Compound; Space group; Case; Method; Remark; ZPL energy for hole capture by the 0 charge state [eV]; Reorganisation energy λ for hole capture by a centre of charge 0 [eV]; avg. phonon energy (h⁺ capture at q = 0) [meV]; Lower bound to the Huang-Rhys S factor for hole capture at a centre in charge state 0; Classical hole capture barrier (q = 0) [eV]; Peak photon energy emitted if hole capture by the 0 charge state is radiative [eV]
Ba6SrZr(BO3)6; R-3; Tb on Sr's site; r2SCAN with HSE06 band edges; further charges may be stable; 4.50; 1.15; 82; 14.0; 2.45; 3.35